When BaPdS2 (Cmcm, #63) is calculated with HSE06, on the structure from r2SCAN+rVV10, the electronic permittivity in HSE06 is 6.24.
We ran HSE06, on the structure from r2SCAN on PZN (Cm, #8) and found that its electronic permittivity in HSE06 is 5.52.